Simulation summary

triclinic Al4BiBrP4S20Sn3 [P1, no. 1] / HSE06 with spin-orbit coupling / band gap with spin-orbit coupling in HSE06 1.36 eV / spin splitting at the valence edge in HSE06 0.000 meV / linear coefficient of the valence edge's spin splitting in HSE06 0.08 eV Å / share of Rashba's pattern in the valence edge's spins in HSE06 95 % / share of the valence edge's spins on one axis in HSE06 62 % / overall share of the valence edge's spins on one axis in HSE06 62 %